First-principles data

CoV2Si2 [P4/mbm]; SevenNet-0 (machine-learned potential); unit cell volume (Z = 2): 125.7 Å³; volume per atom: 12.57 Å³
CrPt2Cd [P4/mmm, No. 123]; PET-OMat-S (machine-learned potential); conventional cell volume: 62.19 Å³; number of formula units Z: 1
LiBaBiI5Cl [P1, No. 1]; SevenNet-l3i5 (machine-learned potential); unit cell volume (9 atoms): 385.5 Å³
FePt2NiSi2 [R-3m, No. 166]; DFT-LDA; unit cell volume (hexagonal axes, 18 atoms): 253.9 Å³
HfSnTiN3 [I4mm]; r²SCAN; conventional cell volume: 140.5 Å³; number of formula units Z: 2
NaMnTiF6 [P4_2nm, No. 102]; r²SCAN; unit-cell volume: 233.3 Å³; number of atoms in the cell: 18
Hf4AgIn3 [I4/mmm, No. 139]; GGA-PBEsol; unit-cell volume: 323.3 Å³; number of formula units Z: 2
W2GaP [P4mm, No. 99]; HSE; volume of the unit cell: 58.27 Å³; number of formula units Z: 1; volume per atom: 14.57 Å³
Pt2Ni3In4 [P3m1, No. 156]; MACE-MPA-0 (machine-learned potential); volume of the conventional unit cell (9 atoms): 164.3 Å³
Ni7Mg [Fm-3m]; PET-OMat-S (machine-learned potential); conventional cell volume (Z = 4): 361.2 Å³
La3ThN4 [Pm-3m]; r²SCAN; volume of the conventional unit cell: 145.4 Å³; number of formula units Z: 1
CoAuCuBi3 [P-3m1]; MACE-MPA-0 (machine-learned potential); unit cell volume: 269.6 Å³; number of atoms in the cell: 12; volume per atom: 22.47 Å³
Cd4SiGe3N8 [P-4, No. 81]; PET-OMAD-S (machine-learned potential); conventional cell volume: 202.8 Å³; number of formula units Z: 1
TaNbRu [Fmm2]; HSE; volume of the unit cell (Z = 4): 196.4 Å³
Pb3S2Se [C2/c, No. 15]; DFT-LDA; unit cell volume (Z = 4): 632.5 Å³
CrPd4Au3 [Pmma]; r²SCAN; unit cell volume: 254.1 Å³; number of formula units Z: 2
CoNi2Si6 [Immm]; GFN1-xTB (tight binding); unit cell volume (18 atoms): 259.1 Å³; volume per atom: 14.39 Å³
AgCuHgSiS4 [I-4, No. 82]; PET-OMat-S (machine-learned potential); cell volume V (16 atoms): 339.2 Å³; volume per atom: 21.20 Å³
AlSiSe [R-3m]; r2SCAN+rVV10; conventional cell volume (hexagonal axes, Z = 6): 421.0 Å³
alpha-Sc; MACE-MPA-0 (machine-learned potential); unit cell volume (2 atoms): 48.64 Å³
Y2TiHf3Ir6 [Immm, No. 71]; GGA-PBEsol; volume of the unit cell: 414.5 Å³; number of formula units Z: 2
In3Ga2Al2As7 [R3m, No. 160]; PET-OMat-S+D3(BJ) (machine-learned potential); unit cell volume (hexagonal axes, Z = 3): 1060 Å³; volume per atom: 25.25 Å³
Fe2CoNi [P4/mmm, No. 123]; GGA-PBEsol; cell volume: 131.7 Å³; number of formula units Z: 3
K3SiH7 [C2/m, No. 12]; r²SCAN; volume of the conventional unit cell (22 atoms): 323.2 Å³
Ge4Si3C [Pm, No. 6]; HSE; conventional cell volume: 149.1 Å³; number of formula units Z: 1
B2 RuAl [Pm-3m, No. 221]; DFT-LDA; unit cell volume (2 atoms): 25.82 Å³
BaY2CuO5 [Pnma, No. 62]; r2SCAN+D3; volume of the conventional unit cell: 487.1 Å³; number of atoms in the cell: 36; volume per atom: 13.53 Å³
Pb4SSeTe2 [P3m1, No. 156]; r²SCAN; unit cell volume: 312.2 Å³; number of formula units Z: 1
Ag5ScF8 [C2, No. 5]; r²SCAN; unit cell volume (28 atoms): 409.1 Å³
Li2PtSn [F-43m, No. 216]; GGA-PBEsol; unit cell volume: 247.0 Å³; number of atoms in the cell: 16
SiO2 [Ama2, No. 40]; PET-OMat-S (machine-learned potential); volume of the unit cell (Z = 8): 377.5 Å³
Ba2SnZrO6 [P4/mmm]; GGA-PBE; cell volume V: 149.2 Å³; number of atoms in the cell: 10